DFT results

Compound	Space group	Method	Remark	Net moment [μB/formula unit]
Cs2Ba3Ag3Au15	R3m	r2SCAN+rVV10	-	0.00
Ag3Sn	I4/mmm	r²SCAN	-	0.00
BaMnRuH6	Cc	r²SCAN	-	0.00
LaSb2Te	Cmcm, #63	r2SCAN+rVV10	-	0.00
LuSc15In16S48	P1, #1	HSE06+D3	-	0.00
Ca3PbBr8	P63mc, #186	HSEsol	-	0.00
Ce3Th2O10	R-3m, #166	r²SCAN	-	0.00
TiMnAl	Cmcm, #63	r²SCAN	-	1.8
TlBa2I5	I4/mcm, #140	r2SCAN+rVV10	-	0.00
CsPbAsSe3	P213	r2SCAN+rVV10	-	0.00
Cs2RbMnCl6	C2/m	r2SCAN+rVV10	the magnetic order is undecided	4.0
orthorhombic perovskite BiInO3	Pna21, #33	r2SCANh	-	0.00
Tl2MnSiSe4	I-42m, #121	r²SCAN	not the ground state	5.00
PtVO4	I41md	r²SCAN	-	0.00
CsMnFeO6	P-31c	GGA-PBEsol	not the ground state	3.53
KCuZrS3	Cmcm, #63	r²SCAN	-	0.00
Ca4SbPO	P4/nmm	r2SCAN+rVV10	-	0.00
PtAg3	P63/mmc, #194	r²SCAN	-	0.00
NaSc2S3	P-3m1, #164	r²SCAN	-	0.00
K2NaCoF6	Fm-3m	r2SCAN+rVV10	-	0.00
Li2Cu2SiTe4	Pnma, #62	r²SCAN	-	0.00
rhombohedral LaOF	R-3m	r²SCAN	-	0.00
KCu3MnS4	P-43m, #215	PW91	another spin order may be lower	3.00
BiRhO3	Fd-3m, #227	r²SCAN	-	0.00
Co2Pt3	I4/mmm, #139	HSE12s	-	5.51
CuPt-ordered Ga2AsP	R3m, #160	r²SCAN	-	0.00
Ti6Ge5	Ibam, #72	r²SCAN	-	0.00
KRuAs	P4/nmm, #129	r²SCAN	-	0.00
Mg2(OH)3Cl	Pm, #6	r2SCAN+rVV10	-	0.00
Fe2CoPt2Cu3	Pmm2, #25	GGA-PBE	another spin order may be lower	8.35
ScPtSi	I41md, #109	r²SCAN	-	0.00
Cs2CaSbI	P4/nmm, #129	optB86b-vdW	-	0.00